DFT results

CrOCl (space group Pmmn) by revTPSS (remark: it relaxed far from the starting structure) -> formation energy -1.6 eV/atom; vs observed: formation enthalpy = -566.47 kJ/mol (298 K)
KTlCdF₄ (space group I4mm) by r2SCAN -> hole mass (in the ab plane) 1.5 m_e
Cs₂PaBr₂Cl₄ (space group C2/m) by r2SCAN+rVV10 -> elastic constant (C11) 31.0 GPa, elastic constant (C12) 10.7 GPa, elastic constant (C13) 10.6 GPa, elastic constant (C22) 34.2 GPa, elastic constant (C23) 9.3 GPa, elastic constant (C33) 27.5 GPa
Nb4LiAlC2 (space group P-6m2), on the lattice of Nb4ZnAlC2 by TPSS -> density of states within about 0.2 eV of the Fermi level 0.603 states/eV per atom
ScZrAsP (space group P4/mmm) by r2SCAN -> interband ε2 (0.5 eV) 6.2, interband ε2 (0.75 eV) 6.7, interband ε2 (1 eV) 8.2, interband ε2 (1.25 eV) 7.7, interband ε2 (1.5 eV) 7.5, interband ε2 (2 eV) 8.7
Zn3S2Se (space group P-4m2) by PBEsol -> calculated band gap 1.7 eV
GeSi₇C₂ (space group Imm2), +1.5% shear, axes [010] and [001] by HSE12s -> density of states within about 0.2 eV of the Fermi level 0.043 states/eV per atom, energy relative to the unstrained cell 1.260 meV/atom, shear stress 1.724 GPa
glassy SiBN:H (8 at.% Si, 50 at.% B, 19 at.% N and 23 at.% H, mass density 1.718 g cm⁻³) by r2SCAN with HSE06's shift (remark: a learned potential made the glass; this method failed a lab check: refractive index) -> refractive index at 633 nm 2.430
Cu₂P₇ (space group C2/m), P-site Si, Wyckoff 8j, (x, y, z) = (0.02, 0.25, 0.58), defect E_f minimized over growth conditions by r2SCAN with HSE06 band edges -> formation energy with Fermi level in mid gap 0.86 eV
GaSeBr (space group Pmn2₁) by HSE06 -> calculated layer band gap 3.52 eV
RbOsCl₆ (space group R3̄m) by r2SCAN+rVV10 shifted to the HSE06 gap -> refractive index at long wavelengths 2.14, electronic permittivity 4.58, refractive index at 589 nm 2.55, birefringence at long wavelengths 0.025, birefringence at 589 nm 0.151, onset of direct absorption at 1 per μm 2.24 eV
SrMg₂H₆ (space group P4/mmm), P = 4 GPa by PBEsol -> static dielectric constant 10
Ti6Co2N (space group P21/c) by r2SCAN -> quadrupole coupling size (N) 0.261 MHz, highest NQR line (N) 0.226 MHz
Cs₂SrI₃Cl (space group Immm) by r2SCAN+D4 -> formation energy -2.2 eV/atom
CdReO4I (space group C2/m) by r2SCAN+SOC -> r2SCAN gap with the coupling 2.21 eV
Li₂TlTmCl₆ (space group R3̄) by r2SCAN+rVV10 (remark: 4f levels left out) -> calculated band gap 4.9 eV
LiMnAs₂O₇ (space group P1) by r2SCAN+U -> net magnetic moment 0.0 μB/atom
MgAl₂O₄(110) covered by LiF(100), fit 2 by r2SCAN+rVV10 with HSE06 band edges -> valence offset (film less substrate) -2.47 eV, conduction offset (film less substrate) 2.11 eV
Gd₂YMg₃Pd₂Au (space group Amm2) by r2SCAN -> states at Fermi level with spin-orbit coupling 0.72 per eV per atom
AgBr₂ (space group C2/m) by r2SCAN+rVV10 -> field gradient Vzz (Ag) -1.81 ×10²¹ V/m², field gradient's asymmetry (Ag) 0.31, field gradient Vzz (Br) -31.0 ×10²¹ V/m², field gradient's asymmetry (Br) 0.03, quadrupole coupling size (Br) 232 MHz, highest NQR line (Br) 116 MHz
MgCd (space group Pmma) by r2SCAN+rVV10 -> formation energy -0.1 eV/atom; vs observed: formation enthalpy = -16 kJ/mol for MgCd, or -0.085 eV/atom (B19)
Cu2Pb3Se3Te2 (space group R-3m) by PBEsol -> formation energy -0.1 eV/atom
K₂ReF₆ (space group P3̄m1) by HSE06 -> electronic permittivity 2.18, refractive index 1.48, birefringence 0.022, reflectance below the gap 0.037, electronic polarisability 9.04 Å³ per formula unit
LiBa₂ReN₄ (space group P2₁/m), N-site C, on the 2e position, fractional coordinates 0.38, 0.25, 0.63 by r2SCAN with HSE06 band edges -> transition level above valence band (0/-1) 1.29 eV, transition level below conduction band (0/-1) 1.53 eV
calcite-type VBO₃ (space group R3̄c) by revPBE -> formation energy -2.2 eV/atom
Sc₄S (space group Cmce) by SevenNet-0 (machine-learned potential) -> bulk modulus 73 GPa
TcOCl₄ (space group P2₁/c) by r2SCAN+rVV10 -> quadrupole coupling size (O) 0.394 MHz, highest NQR line (O) 0.118 MHz
cubic BaMoO₃ by r2SCAN -> calculated band gap 0.0 eV
YTiZn₂ (space group P4/mmm) by r2SCAN -> field gradient Vzz (Y) -5.48 ×10²¹ V/m², field gradient's asymmetry (Y) 0.27, field gradient Vzz (Ti) -1.18 ×10²¹ V/m², field gradient's asymmetry (Ti) 0.72, quadrupole coupling size (Ti) 7.04 MHz, highest NQR line (Ti) 1.43 MHz
α-quartz GeO₂ (space group P3₁21), complex formed by Ge-site Hf and Ge-site Al by HSE06 -> net spin moment (charge 0) 1 μB, net spin moment (charge -1) 0 μB
Mn3Ni3As2P (space group P-62m) by r2SCAN -> log moment slope with log volume 0.89, hydrostatic bulk modulus 120 GPa
Ba₆Ga₂O₈(O₂) (space group I4/m) by HSE06 -> calculated least direct gap 4.30 eV, calculated band gap with spin-orbit coupling 4.19 eV